First-principles data

Task: estimate the VASP (PBEsol) result for 4H-SiC grown at T = 1600 °C with anion share 1 and doped with Be to 10^16.1 cm^-3.
Answer: acceptor level 0.293 eV, log10 of the solubility per cm³ 17.42 and supersaturation -0.302 eV

Task: estimate the VASP (PBEsol) result for Cu2O, doped with 10^17 cm⁻³ Na, grown at 450 °C with anion share 0.
Answer: acceptor level 0.145 eV

Q: What does HSE (33% exact exchange) give for AlN, doped with 10^16.2 cm⁻³ Mg and 10^19 cm⁻³ In, grown at 1400 °C with anion share 1?
A: The acceptor level is 0.908 eV.

Q: What does HSE (33% exact exchange) give for ZnTe:Li ([Li] = 10^17.65 cm⁻³, growth temperature 600 °C, anion share 1)?
A: The acceptor level is 0.0447 eV.